DFT results

| crystal | symmetry | theory | result |
|---|---|---|---|
| AgIn | P2$_{1}$/m | DFT (r2SCAN) | ρλ product along the least favorable axis 14.2 ×10⁻¹⁶ Ω m² |
| Sr$_{2}$CN$_{2}$F$_{2}$ | P$\bar{3}$m1 | PET-MAD-S 1.6 (machine-learned potential) | ΔH$_{f}$ -2.42 eV per atom |
| copper cadmium germanium selenide | Pc | DFT (r2SCAN) | n-type DOS effective mass 0.053 m_0; N$_{c}$ at 300 K 3e+17 cm^-3; CB1–CB2 separation 0.62 eV; hole mass 0.83 m_0; hole DOS mass m$_{dh}$ 1.0 m_0; N$_{v}$ at 300 K 2.6e+19 cm^-3 |
| W3Ir | Pm-3n | optB88-vdW | ΔH$_{f}$ -0.03 eV per atom |